We ran PBEsol on Y4Ge3 (space group I-43d, #220) (at 1.5 GPa) (remark: doubtful: the average over energy may be far from the value at the Fermi level itself, and can even change the other way) and found that its density of electronic states g(E) within roughly 0.4 eV on either side of the Fermi level is 0.419 states/eV per atom.
When IrRh3In4 (space group Im-3m, #229) is calculated with r2SCAN, the density of electronic states g(E) within roughly 0.4 eV on either side of the Fermi level is 0.448 states/eV per atom, the highest phonon frequency at q = 0 for the cell used in the calculation is 206.7 cm^-1 and the ΔH_mix relative to RhIn (Pm-3m) and IrIn (Pm-3m) is -6.895 meV atom⁻¹.
We ran MS0 on ZrPd3Ge2 (space group Pmc2_1, #26) and found that its density of electronic states g(E) within roughly 0.4 eV on either side of the Fermi level is 0.533 states/eV per atom.
We ran HSEsol on a neutral Rh vacancy defect (6-fold site) in La3Rh7Au2 (space group C2/m, #12) (36-atom cell) and found that its density of electronic states g(E) within roughly 0.4 eV on either side of the Fermi level is 0.510 states/eV per atom.
We ran rVV10 on Zr2TiPdTe8 (space group Pm, #6) and found that its density of electronic states g(E) within roughly 0.4 eV on either side of the Fermi level is 0.528 states/eV per atom.
We ran LDA on a neutral Na vacancy defect in NaAlSi (space group P4/nmm, #129) (24-atom cell) (remark: doubtful) and found that its density of electronic states g(E) within roughly 0.4 eV on either side of the Fermi level is 0.179 states/eV per atom.
We ran r2SCAN on P incorporated on the Ge sublattice in ordered Y2Si0.5Ge0.5S (space group I-4m2, #119) (1 in 4) and found that its density of electronic states g(E) within roughly 0.4 eV on either side of the Fermi level is 0.157 states/eV per atom.
When BaAuSn3 (space group I4mm) is calculated with r2SCAN+SOC, the density of electronic states g(E) within roughly 0.4 eV on either side of the Fermi level is 0.269 states/eV per atom.
In experiments on CrPt3 (Pm-3m), the ordered moment is 2.22 μB (for Cr, 300 K, ordered alloy). We ran PBEsol on L12 CrPt3 and found that its density of electronic states g(E) within roughly 0.4 eV on either side of the Fermi level is 1.096 states/eV per atom, its spin polarization near the Fermi level is 59.49 %, its highest spin magnetic moment among all atomic sites is 2.664 μB, its magnetocrystalline anisotropy K per atom (K > 0 for an easy axis) is 0.000 meV atom⁻¹, its uniaxial magnetocrystalline anisotropy constant Ku (positive for easy axis) is 0.000 MJ/m³ and its element-resolved orbital moment for the most magnetic element is 0.145 μB.
When Ir5Rh4Co (space group P4/mmm, #123) is calculated with v2-sregTM, the density of electronic states g(E) within roughly 0.4 eV on either side of the Fermi level is 1.196 states/eV per atom, the spin polarization near the Fermi level is -1.64 % and the highest spin magnetic moment among all atomic sites is 1.424 μB.
When Hf incorporated on the Ba sublattice in BaLaTi2O5 (space group P4/mmm, #123) (1 in 4) is calculated with r2SCAN, the density of electronic states g(E) within roughly 0.4 eV on either side of the Fermi level is 0.486 states/eV per atom.
When HfNbSi (space group Ima2, #46) is calculated with r2SCAN, the density of electronic states g(E) within roughly 0.4 eV on either side of the Fermi level is 0.525 states/eV per atom.